* YAB (YAl3(BO3)4) (space group R32), Zr on Y's site: HSE06 transition level above valence band (-2/-3) 7.20 eV, transition level below conduction band (-2/-3) 0.17 eV
* orthorhombic SiAs2, germanium replacing arsenic (Ge_As), Wyckoff position 4h (0.1, 0.61, 0.5): r2SCAN+rVV10 with HSE06 band edges transition level above valence band (0/-1) 0.51 eV, transition level below conduction band (0/-1) 0.99 eV
* BiScO3 (space group No. 62), bismuth vacancy (V_Bi), Wyckoff site 4c, atomic coordinates 0.11, 0.25, 0.19: HSE06 (remark: The perfect crystal gains by a distortion that a defect or a carrier set off in another calculation, so it is probably unstable at 0 K, and these numbers are for the undistorted form) transition level above valence band (+1/0) 0.61 eV, transition level below conduction band (+1/0) 3.28 eV, transition level above valence band (-2/-3) 0.93 eV, transition level below conduction band (-2/-3) 2.97 eV
* SrS3 (space group No. 113), phosphorus replacing sulfur (P_S), Wyckoff site 2c, atomic coordinates 0, 0.5, 0.19: HSE06 transition level above valence band (+1/0) 0.61 eV, transition level below conduction band (+1/0) 1.97 eV, transition level above valence band (0/-1) 0.99 eV, transition level below conduction band (0/-1) 1.59 eV
* ordered Hg0.125Cd0.875Te (space group No. 216), indium replacing cadmium (In_Cd), Wyckoff site 24g, x = 0.0, y = 0.25, z = 0.25: HSE06 transition level above valence band (+1/0) 1.28 eV, transition level below conduction band (+1/0) 0.00 eV
* Cu2CdSiSeS3 (space group Cm), Cu vacancy: r2SCAN with HSE06 band edges transition level above valence band (0/-1) 0.12 eV, transition level below conduction band (0/-1) 1.97 eV
* Rb2SrThS4 (space group No. 10), fluorine replacing sulfur (F_S), 2m site at (0.26, 0, 0.7): r2SCAN+rVV10 with HSE06 band edges (remark: further charges may be stable) transition level above valence band (+1/0) 2.87 eV, transition level below conduction band (+1/0) 0.34 eV
* 2H-WS2 (space group P63/mmc), Bi on S's site: HSE06 transition level above valence band (0/-1) 0.25 eV, transition level below conduction band (0/-1) 1.34 eV
* cubic Y2O3 (space group No. 206), hydrogen interstitial adjacent to silicon replacing yttrium (H_i–Si_Y): HSE06 transition level above valence band (+2/0) 3.56 eV, transition level below conduction band (+2/0) 2.10 eV
* PtP2O6 (space group Pmna), interstitial O: r2SCAN with HSE06 band edges (remark: further charges may be stable) transition level above valence band (0/-1) 1.40 eV, transition level below conduction band (0/-1) 2.99 eV, transition level above valence band (-1/-2) 2.72 eV, transition level below conduction band (-1/-2) 1.67 eV
* (H3O)LiSO4 (space group No. 33), nitrogen replacing oxygen (N_O), site 4a: 0.01 0.3 0.47: r2SCAN with HSE06 band edges transition level above valence band (+1/0) 1.83 eV, transition level below conduction band (+1/0) 5.86 eV, transition level above valence band (0/-1) 2.22 eV, transition level below conduction band (0/-1) 5.47 eV
* ordered BaSe0.5S0.5 (space group No. 166), europium replacing barium (Eu_Ba): r2SCAN+rVV10 with HSE06 band edges transition level above valence band (+1/0) 1.09 eV, transition level below conduction band (+1/0) 1.81 eV
* Bi6TeO12 (space group R-3), Te on Bi's site: DD-RSH-CAM transition level above valence band (+1/-1) 2.73 eV, transition level below conduction band (+1/-1) 1.40 eV
* CuSCN (space group P63mc), interstitial N: HSE06 transition level above valence band (0/-1) 0.84 eV, transition level below conduction band (0/-1) 2.36 eV, transition level above valence band (-1/-2) 2.07 eV, transition level below conduction band (-1/-2) 1.13 eV
* 4H-SiC (space group No. 186), oxygen interstitial adjacent to germanium replacing silicon (O_i–Ge_Si): r2SCAN transition level above valence band (+1/0) -0.05 eV, transition level above valence band (0/-2) 2.02 eV
* wurtzite-stannite Cu2ZnGeS4 (space group Pmn21), Cu vacancy: DD-RSH-CAM transition level above valence band (0/-1) 0.09 eV, transition level below conduction band (0/-1) 2.23 eV